Simulation summary

Q: What does r2SCAN give for Sr2TaPt7P3 (I-4m2)?
A: The interband ε2 (0.5 eV) is 40, the interband ε2 (0.75 eV) is 28, the interband ε2 (1 eV) is 26, the interband ε2 (1.25 eV) is 20, the interband ε2 (1.5 eV) is 23 and the interband ε2 (2 eV) is 18.

Task: estimate the r2SCAN result for MgCu (Pm-3m).
Answer: interband ε2 (0.5 eV) 11, interband ε2 (0.75 eV) 21, interband ε2 (1 eV) 16, interband ε2 (1.25 eV) 14, interband ε2 (1.5 eV) 16 and interband ε2 (2 eV) 24